First-principles data

Crystal; Symmetry; Functional; Result
trigonal AlAs2Ga2P; P3m1, no. 156; M06-SX; "unit cell volume 260.3 Å³; number of atoms in the cell 12"
orthorhombic Cs3H2Sb; Pnma, no. 62; r2SCAN; unit cell volume (24 atoms) 907.9 Å³
orthorhombic AgNOSi; Cmcm, no. 63; LDA; unit cell volume (16 atoms) 245.7 Å³
monoclinic AlZn4; C2/m, no. 12; HSE06; unit cell volume (Z = 2) 156.4 Å³
wurtzite gallium(III) antimonide; -; r2SCAN; "unit cell volume 115.3 Å³; number of formula units Z 2; volume per atom 28.81 Å³"
monoclinic MoN4W3; Pm, no. 6; r2SCAN; "unit cell volume 93.52 Å³; number of formula units Z 1"
monoclinic F8Y2Zn; C2/m, no. 12; HSE06; unit cell volume (Z = 2) 294.2 Å³
orthorhombic AlBa4FeNb2O12; Amm2, no. 38; PBE; "unit cell volume (Z = 2) 539.3 Å³; volume per atom 13.48 Å³"
monoclinic B2GaSb3; Cc, no. 9; SevenNet-l3i5+D3(BJ) (machine-learned potential); unit cell volume (Z = 4) 502.5 Å³
trigonal S2Te2TiW; P3m1, no. 156; PBE+D3(BJ); "unit cell volume 126.9 Å³; number of formula units Z 1"
C20H10Cl2N2O2; P-1; r2SCAN+rVV10; unit cell volume (Z = 1) 361.4 Å³
trigonal AsBrTe; P3m1, no. 156; PET-MAD-S 1.6+D3(BJ) (machine-learned potential); unit cell volume (3 atoms) 86.77 Å³